compound, symmetry, functional, largest lasting moment of a d shell in the paramagnet [μB], largest instantaneous moment of a d shell [μB], mass enhancement of the quasiparticles
ordered Ti0.25Zr0.75, "Pmm2, orthorhombic", PBEsol+DMFT, 0.172, 1.648, 1.068